First-principles data

According to r2SCAN, Cu2Al2TeSe3 (space group C2) has a Miller coefficient of 0.033 pm/V.